| formula | space group | theory | result |
|---|---|---|---|
| SiAs4O12 | Cmmm | r2SCAN | cell volume (34 atoms) 314.5 Å³ |
| Fe4Co3Pd | P4/mmm | PBE | cell volume (8 atoms) 97.17 Å³ |